CrCaF6 (R-3, no. 148)
functional: r2SCAN+U
volume of the conventional unit cell (hexagonal axes): 342.7 Å³
number of atoms in the cell: 24
volume per atom: 14.28 Å³

pseudo-hollandite Cr5TlSe8
functional: DFT-PBE
unit-cell volume: 595.3 Å³
number of atoms in the cell: 28
volume per atom: 21.26 Å³

cubic WO3
functional: revTPSS
cell volume: 56.07 Å³
number of atoms in the cell: 4

AlInSi2Te6 (P312)
functional: r2SCAN+D3(BJ)
volume of the conventional unit cell: 302.0 Å³
number of atoms in the cell: 10
volume per atom: 30.20 Å³